DFT results

* wurtzite magnesium telluride: r2SCAN+rVV10 and r2SCAN (remark: signs depend on the cell's orientation) d<sub>15</sub> -9.8 pC/N, d<sub>31</sub> -3.6 pC/N, d<sub>33</sub> 7.3 pC/N
* ordered MgSe<sub>0.5</sub>S<sub>0.5</sub> (P-4m2): DFT (r2SCAN) (remark: signs depend on the cell's orientation) d<sub>15</sub> 9.1 pC/N, d<sub>31</sub> 4.5 pC/N
* ordered Mg<sub>0.8</sub>Hg<sub>0.2</sub>S (R3m): DFT (r2SCAN) (remark: signs depend on the cell's orientation) d<sub>15</sub> 4.0 pC/N, d<sub>22</sub> 6.6 pC/N, d<sub>31</sub> 3.4 pC/N, d<sub>33</sub> -6.8 pC/N
* tin thiohypodiphosphate (Pc): DFT (r2SCAN) (remark: signs depend on the cell's orientation) d<sub>31</sub> -6.3 pC/N, d<sub>32</sub> -16.1 pC/N, d<sub>33</sub> 64.6 pC/N, d<sub>35</sub> -15.2 pC/N
* PtBe<sub>5</sub> (F-43m): DFT (r2SCAN) (remark: signs depend on the cell's orientation) d<sub>14</sub> 1.0 pC/N
* Li<sub>3</sub>Nb<sub>4</sub>O<sub>12</sub> (P1): r2SCAN and HSE06 (remark: signs depend on the cell's orientation) d<sub>11</sub> -12.1 pC/N, d<sub>12</sub> 10.2 pC/N, d<sub>13</sub> 0.3 pC/N, d<sub>14</sub> -25.0 pC/N, d<sub>15</sub> -38.1 pC/N, d<sub>16</sub> -33.6 pC/N
* TeS2 (C2): r2SCAN+rVV10 and r2SCAN (remark: signs depend on the cell's orientation) d<sub>14</sub> 14.5 pC/N, d<sub>16</sub> 33.0 pC/N, d<sub>21</sub> 70.9 pC/N, d<sub>22</sub> -116 pC/N, d<sub>23</sub> 8.1 pC/N, d<sub>25</sub> -49.2 pC/N
* BaNb2O6 (C2221): DFT (r2SCAN) (remark: signs depend on the cell's orientation) d<sub>14</sub> -4.4 pC/N, d<sub>25</sub> -1.1 pC/N, d<sub>36</sub> -2.4 pC/N